Computed values

Calculations on Mg₄Se₃S (No. 221) with a fit to the RPA's screening (on r2SCAN's bands) yield a reciprocal screening length of 1.24 Å⁻¹.